Computed values

r2SCAN with HSE06 band edges gives a native Al interstitial (Al_i) in ordered Ga0.2Al0.8P (Imm2) (remark: further charges may be stable) a transition level above valence band (+1/0) of 2.23 eV and a transition level below conduction band (+1/0) of 0.05 eV.

HSE06 hybrid DFT gives Ca2Cu3O5 (Immm) an electronic permittivity of 4.99, a refractive index of 2.23, a birefringence of 0.370, a reflectance below the gap of 0.146 and an electronic polarisability of 15.3 Å³ per formula unit.

r2SCAN meta-GGA gives LiCr5S8 (Cm) an electrons per atom (filled shells, Cr 3d) of 4.7, a band centre from the valence band top (filled shells, Cr 3d) of -2.18 eV, an electrons per atom (filled shells, S 3p) of 4.7 and a band centre from the valence band top (filled shells, S 3p) of -2.99 eV.

r2SCAN+rVV10 with HSE06 band edges predicts that a P-site vacancy (V_P) in K3Na2SnP3 (Cmce) (Wyckoff site 16g, x = 0.16, y = 0.22, z = 0.6) (remark: further charges may be stable) has an emission width at 300 K (hole capture at charge 0) of 0.28 eV.

HSE06 hybrid DFT predicts that Yb3SbBr3 (Pm-3m) has a calculated band gap of 1.39 eV.

r2SCAN+U shifted to the HSE06 gap predicts that Sr2Cu2CoAlO7 (Ima2) has an onset of direct absorption at 1 per μm of 3.31 eV, a calculated onset above band gap of 0.00 eV, an onset of direct absorption at 10 per μm of 3.42 eV, a direct absorption at 589 nm of 0.00 per μm and an efficiency of an ideal solar cell 0.5 μm thick by direct absorption of 2.1 %.

r2SCAN+rVV10 predicts that C16H6O8Zn2 (C2/c) has an energy above hull of 199 meV/atom, a cohesive energy of 5.64 eV/atom and a density of 2.08 g/cm³.

r2SCAN meta-GGA gives CaRh3Cu2 (P6/mmm) a Neel temperature of 261 K, a mean field temperature of 348 K, a Curie Weiss temperature of 245 K, a magnon bandwidth of 537 meV and a fastest magnon speed of 57 km/s.

PBE0 predicts that smithsonite (ZnCO3) (R-3c) (-2% biaxial strain in the (11-20) plane) has a calculated smallest direct gap of 7.603 eV.

HSE06 hybrid DFT predicts that the (10-11) Pt2B surface (P63/mmc) (film thickness 4.9 Å) (remark: doubtful) has a work function of 5.56 eV.

r2SCAN meta-GGA gives Ba3AgBi2O9 (P-3m1) an electrons per atom (filled shells, Bi 6p) of 1.1, a band centre from the Fermi level (filled shells, Bi 6p) of -4.87 eV, an electrons per atom (filled shells, O 2p) of 5.1 and a band centre from the Fermi level (filled shells, O 2p) of -2.64 eV.

r2SCAN meta-GGA gives AgPt2S4 (P2/m) a hole mass (at 18° from c) of 0.40 m_e, a hole mass (at 18° from the normal to the bc plane) of 1.4 m_e and a hole mass (along b) of 1.6 m_e.

HSE06 hybrid DFT predicts that Ca3Ta3VN8 (R-3m) has a calculated band gap of 0.00 eV.

r2SCAN meta-GGA gives V6Cr5Ru (Immm) a volume of 12.8 Å³/atom.

r2SCAN meta-GGA predicts that Co2GeS4 (Fd-3m) (T = 600 K) has a median free path (heat carriers) of 5.8 nm, a median speed (heat carriers) of 2.7 km/s and a median lifetime (heat carriers) of 2.2 ps.

r2SCAN meta-GGA gives Ti8V2Fe (C2/m) a states at the Fermi level of 0.67 per eV per atom.

GGA-PBEsol gives NpNi2Ge2 (P4/mmm) (+1% axial strain in the [001] direction) a volume of 15.5 Å³/atom.

r2SCAN meta-GGA gives Ca4Mg3H14 (P-62m) an electron effective mass of 1.10 m_e.

r2SCAN+rVV10 with HSE06 band edges gives germanium (110)/iridium triphosphide (110), lattice match 2 a valence offset (film less substrate) of -0.550 eV and a conduction offset (film less substrate) of -0.574 eV.

MACE-MPA-0 (machine-learned potential) predicts that Rh5Ge (C2/m) (-1.5% biaxial strain in the (001) plane) has an energy relative to the unstrained cell of 9.768 meV/atom and a mean in-plane stress, positive in tension of -7.754 GPa.

r2SCAN+rVV10 predicts that Ba5Au2O2 (C2/m) has an absorption of a small sphere in water (400 to 700 nm) of 31 μm²/μm³ and an absorption of a small sphere in water (700 to 1350 nm) of 13 μm²/μm³.

GGA-PBEsol gives LiIn2SbTe2 (I-4m2) ((110)-plane biaxial strain: +1.5%, cell clamped out of plane) a lowest optical phonon at the zone centre (negative if imaginary) of 37.18 cm⁻¹.

r2SCAN+SOC gives La2Fe2Al (P4/mbm) a magnetic anisotropy constant of 0.23 MJ/m³, a magnetic anisotropy energy of 0.079 meV per magnetic atom, a magnetic anisotropy field of 1.4 T, a magnetic hardness parameter of 1.28, a bound on the energy product of 34 kJ/m³ and a spin magnetisation of 0.42 T.

As measured, Co (P63/mmc) has a saturation magnetisation of 1.797 T (0 K). r2SCAN meta-GGA predicts that epsilon-cobalt (P4132) has a magnetisation of 1.94 T and a spin polarisation at Fermi level of -68 %.

HSE06 hybrid DFT predicts that FeV2Se4 (C2/m) has a calculated least direct gap of 1.18 eV.

r2SCAN meta-GGA gives GdReH9 (P63/mmc) a formation energy of -0.20 eV/atom.

r2SCAN+rVV10 predicts that BaSrCa2Se4 (P2/m) has a bulk modulus of 48 GPa.

r2SCAN meta-GGA predicts that La3ScIr8 (R3m) has a field gradient Vzz (Sc) of -0.61 ×10²¹ V/m², a field gradient's asymmetry (Sc) of 0.00, a quadrupole coupling size (Sc) of 3.24 MHz and a highest NQR line (Sc) of 0.695 MHz.

r2SCAN+rVV10 shifted to the HSE06 gap predicts that Ca2HgBr6 (C2/m) has an onset of direct absorption at 1 per μm of 3.37 eV, a calculated onset above band gap of 0.32 eV, an onset of direct absorption at 10 per μm of 3.78 eV, a direct absorption at 589 nm of 0.00 per μm and an efficiency of an ideal solar cell 0.5 μm thick by direct absorption of 1.7 %.

r2SCAN+U+rVV10 predicts that CsNiRuCl6 (P312) has a hole mass (in the ab plane) of 9.8 m_e and a hole mass (along c) of 45 m_e.

G0W0 with the Wannier-Mott model (from r2SCAN) predicts that Zn4BeS5 (I-4m2) (remark: with the binding by the Wannier-Mott model) has a calculated optical gap by G0W0 and the Bethe-Salpeter equation of 4.02 eV and an energy of the lowest direct exciton by G0W0 and the Bethe-Salpeter equation of 4.02 eV.

r2SCAN+rVV10 predicts that the WSi-terminated pentatungsten trisilicide (110)–nickel monoaluminide (110) interface has a work of separation of 3.79 J/m², a work of adhesion (at most twice the metal's surface energy) of 3.79 J/m², a contact angle of 26 degrees and a spacing of 1.86 Å.